Simulation summary

MgAl2O4 (R-3) | r2SCAN, quasi-harmonic to first order, at constant pressure, with the electrons' part, if any | r2SCAN-calculated heat capacity Cp at 300 K: 114.8 J/(mol K); vs measured: MgAl2O4 (Fd-3m): heat capacity 28 cal/(mol K) (288 to 319 K)
Y3InN (Pm-3m, No. 221) | r2SCAN, quasi-harmonic to first order, at constant pressure, with the electrons' part, if any | r2SCAN-calculated heat capacity Cp at 300 K: 117.5 J/(mol K)
calcium ferrite-type CaAl2O4 (Pnma) | r2SCAN, quasi-harmonic to first order, at constant pressure, with the electrons' part, if any | r2SCAN-calculated heat capacity Cp at 300 K: 123.9 J/(mol K); vs measured: CaAl2O4 (P21/c): heat capacity 120.6 J/(mol K) (298 K)
lanthanum tantalate (LaTaO4) (C2/c, No. 15) | r2SCAN, quasi-harmonic to first order, at constant pressure, with the electrons' part, if any | r2SCAN-calculated heat capacity Cp at 300 K: 118.8 J/(mol K)
Zn6Mn5Ge3N14 (P3, No. 143) | r2SCAN, quasi-harmonic to first order, at constant pressure, with the electrons' part, if any | r2SCAN-calculated heat capacity Cp at 300 K: 538 J/(mol K)
Hf3Zr2Si4 (P21/c, No. 14) | r2SCAN, quasi-harmonic to first order, at constant pressure, with the electrons' part, if any | r2SCAN-calculated heat capacity Cp at 300 K: 207.0 J/(mol K)
CoNi (R-3m, No. 166) | r2SCAN, quasi-harmonic to first order, at constant pressure, with the electrons' part, if any | r2SCAN-calculated heat capacity Cp at 300 K: 48.6 J/(mol K)
ordered HfGe0.125Si0.875 (P-1, No. 2) | r2SCAN, quasi-harmonic to first order, at constant pressure, with the electrons' part, if any | r2SCAN-calculated heat capacity Cp at 300 K: 45.4 J/(mol K)
Lu3Au3Bi4 (I-43d, No. 220) | r2SCAN, quasi-harmonic to first order, at constant pressure, with the electrons' part, if any | r2SCAN-calculated heat capacity Cp at 300 K: 253 J/(mol K)
L10 NiCu (P4/mmm) | r2SCAN, quasi-harmonic to first order, at constant pressure, with the electrons' part, if any | r2SCAN-calculated heat capacity Cp at 300 K: 49.0 J/(mol K); vs measured: Cu0.5Ni0.5 (alloy, Fm-3m): heat capacity 24 J/(mol K) (nominal 50/50 alloy)
KNa4Ca4V4O16F (I-4) | r2SCAN, quasi-harmonic to first order, at constant pressure, with the electrons' part, if any | r2SCAN-calculated heat capacity Cp at 300 K: 600 J/(mol K)
MgTi3N4 (Cmmm, No. 65) | r2SCAN, quasi-harmonic to first order, at constant pressure, with the electrons' part, if any | r2SCAN-calculated heat capacity Cp at 300 K: 148.8 J/(mol K)
D023-ZrGa3 (I4/mmm) | r2SCAN, quasi-harmonic to first order, at constant pressure, with the electrons' part, if any | r2SCAN-calculated heat capacity Cp at 300 K: 98.0 J/(mol K)
V4SiC2 (Cmcm) | r2SCAN, quasi-harmonic to first order, at constant pressure, with the electrons' part, if any | r2SCAN-calculated heat capacity Cp at 300 K: 135.1 J/(mol K)
La4CoNi (P21/m, No. 11) | r2SCAN, quasi-harmonic to first order, at constant pressure, with the electrons' part, if any | r2SCAN-calculated heat capacity Cp at 300 K: 151.8 J/(mol K)
Sc6IrO12 (R-3) | r2SCAN, quasi-harmonic to first order, at constant pressure, with the electrons' part, if any | r2SCAN-calculated heat capacity Cp at 300 K: 363 J/(mol K)